Formula & Space group & Method & Remark & Total magnetic moment [μB per formula unit] \\
\hline
nickel chloride & P6$_{3}$mc & r2SCAN+rVV10+SOC & other calculations of this phase find no net moment & 2.00 \\
Be1 F6 Mn1 & Cc & r2SCAN meta-GGA & the magnetic order is undecided & 3.00 \\
CdV2F12 & I-42d & r2SCAN meta-GGA & - & 0.00 \\
Al1 B2 Bi1 O6 & C2 & r2SCAN meta-GGA & - & 0.00 \\
wurtzite ZnTe & P63mc & r2SCAN+rVV10 & - & 0.00 \\
Mn5 Ta4 Zr1 & R$\bar{3}$m & r2SCAN meta-GGA & - & 0.00 \\
Ce2Pb3Bi3 & Pmmm & r2SCAN+rVV10 & - & 0.00 \\
Be1 Cu6 Mg6 & R$\bar{3}$m & r2SCAN meta-GGA & - & 0.00 \\
sodium tantalate & R3c & r2SCAN meta-GGA & - & 0.00 \\
Al5 Cu1 Gd3 & P$\bar{6}$2m & r2SCAN meta-GGA & the magnetic order is undecided & 0.00 \\
Cu1 Mn1 S7 V2 & C2 & DFT (PBEsol) & another spin order may be lower & 3.98 \\
Co1 Fe1 In1 Ta1 & F$\bar{4}$3m & r2SCAN meta-GGA & - & 0.00 \\
F6 Mo1 Na1 Tl2 & Fm$\bar{3}$m & LDA (VWN) & - & 3.0 \\
NiAsO4 & I41md & r2SCAN+U & - & 1.00 \\
Fe2 Ga2 S5 & P$\bar{3}$m1 & HSE06 hybrid DFT & not the ground state & 8.00 \\
SrCaIr2Fe2Ge4 & C222 & r2SCAN meta-GGA & another spin order may be lower & 5.37 \\
As4 Ba3 Si2 & C2/c & r2SCAN meta-GGA & - & 0.00 \\
Al1 Ru4 Si3 & R3 & r2SCAN meta-GGA & - & 0.00 \\
HfSn2F8 & C2/m & r2SCAN+rVV10 & - & 0.00 \\
barium fluoride & P$\bar{6}$ & HSE06 hybrid DFT & - & 0.00 \\
Co1 Fe1 Ni3 Pt3 & P$\bar{4}$m2 & RPBE & another spin order may be lower & 8.37 \\
Pd2 Sr2 Zn1 & Immm & r2SCAN meta-GGA & - & 0.00 \\
K1 Pb2 Tb1 Tl4 & P4/mmm & r2SCAN meta-GGA & 4f moments left out & 0.00 \\
Cl7 Cs4 Pu1 & C2/m & r2SCAN+rVV10 & - & 5.00 \\